Calculated properties

Formula & Symmetry & Method & Hole effective mass along a direction 11° from [101] [m_0] & Hole effective mass along a direction 11° from [10$\bar{1}$] [m_0] & Hole effective mass along b [m_0] \\
\hline
AsIrTe & P2$_{1}$/c, No. 14 & r2SCAN & 0.23 & 0.28 & 0.75 \\